| Crystal | System | Theory | Average distance from each atom to its closest neighbor [angstrom] | Shortest bond length from Ge to its first coordination sphere [angstrom] | Distance from germanium to the furthest atom in its first coordination sphere [angstrom] |
|---|---|---|---|---|---|
| tetragonal Nb$_{5}$Ge$_{3}$ | biaxially strained by +1% in the (100) plane, cell otherwise fixed | r²SCAN | 2.644 | 2.555 | 3.037 |